Calculated properties

crystal & symmetry & case & theory & result \\
\hline
SrPtSnGe2 & I4mm & 119Sn Mössbauer spectrum & r²SCAN & tin isomer shift referenced to SnO$_2$ or CaSnO$_3$ 2.00 mm/s; quadrupole splitting (QS) at the Sn site 0.77 mm/s; EFG V$_{zz}$ (Sn) -9.31 ×10²¹ V/m²; EFG asymmetry parameter η at the Sn site 0.00 \\
YSn & Cmcm & 119Sn Mössbauer spectrum & r²SCAN & tin isomer shift referenced to SnO$_2$ or CaSnO$_3$ 1.88 mm/s; quadrupole splitting (QS) at the Sn site 1.14 mm/s; EFG V$_{zz}$ (Sn) -13.5 ×10²¹ V/m²; EFG asymmetry parameter η at the Sn site 0.29 \\
Mg$_5$Ir$_6$Sn & Cmmm & 119Sn Mössbauer spectrum & r²SCAN & tin isomer shift referenced to SnO$_2$ or CaSnO$_3$ 1.05 mm/s; quadrupole splitting (QS) at the Sn site -0.05 mm/s; EFG V$_{zz}$ (Sn) 0.49 ×10²¹ V/m²; EFG asymmetry parameter η at the Sn site 0.84 \\
Au5Ga2Sn2 & C2/m & 119Sn Mössbauer spectrum & r²SCAN & tin isomer shift referenced to SnO$_2$ or CaSnO$_3$ 2.49 mm/s; quadrupole splitting (QS) at the Sn site -0.50 mm/s; EFG V$_{zz}$ (Sn) 5.61 ×10²¹ V/m²; EFG asymmetry parameter η at the Sn site 0.72 \\
TiVSnC & P$\bar{3}$m1 & 119Sn Mössbauer spectrum & r²SCAN & tin isomer shift referenced to SnO$_2$ or CaSnO$_3$ 2.01 mm/s; quadrupole splitting (QS) at the Sn site 2.31 mm/s; EFG V$_{zz}$ (Sn) -27.9 ×10²¹ V/m²; EFG asymmetry parameter η at the Sn site 0.00 \\
ordered V$_3$Sn$_{0.5}$Ge$_{0.5}$ & Pm$\bar{3}$ & 119Sn Mössbauer spectrum & r²SCAN & tin isomer shift referenced to SnO$_2$ or CaSnO$_3$ 1.45 mm/s; quadrupole splitting (QS) at the Sn site 0.03 mm/s; EFG V$_{zz}$ (Sn) -0.38 ×10²¹ V/m²; EFG asymmetry parameter η at the Sn site 0.51 \\
chalcopyrite zinc tin arsenide & I$\bar{4}$2d & 119Sn Mössbauer spectrum & r2SCAN+rVV10 & tin isomer shift referenced to SnO$_2$ or CaSnO$_3$ 1.80 mm/s; quadrupole splitting (QS) at the Sn site -0.03 mm/s; EFG V$_{zz}$ (Sn) 0.39 ×10²¹ V/m²; EFG asymmetry parameter η at the Sn site 0.00 \\
Y4RhSn & C2/c & 119Sn Mössbauer spectrum & r²SCAN & tin isomer shift referenced to SnO$_2$ or CaSnO$_3$ 1.80 mm/s; quadrupole splitting (QS) at the Sn site -1.16 mm/s; EFG V$_{zz}$ (Sn) 14.0 ×10²¹ V/m²; EFG asymmetry parameter η at the Sn site 0.12 \\
BaCaSn & Pnma & 119Sn Mössbauer spectrum & r²SCAN & tin isomer shift referenced to SnO$_2$ or CaSnO$_3$ 1.80 mm/s; quadrupole splitting (QS) at the Sn site -0.24 mm/s; EFG V$_{zz}$ (Sn) 2.80 ×10²¹ V/m²; EFG asymmetry parameter η at the Sn site 0.33 \\
La$_2$Ag$_3$Sn$_2$ & C2/m & 119Sn Mössbauer spectrum & r²SCAN & tin isomer shift referenced to SnO$_2$ or CaSnO$_3$ 1.94 mm/s; quadrupole splitting (QS) at the Sn site 1.44 mm/s; EFG V$_{zz}$ (Sn) -16.0 ×10²¹ V/m²; EFG asymmetry parameter η at the Sn site 0.72 \\
L21 Rh$_2$CuSn & - & 119Sn Mössbauer spectrum & r²SCAN & tin isomer shift referenced to SnO$_2$ or CaSnO$_3$ 1.30 mm/s; quadrupole splitting (QS) at the Sn site 0.00 mm/s \\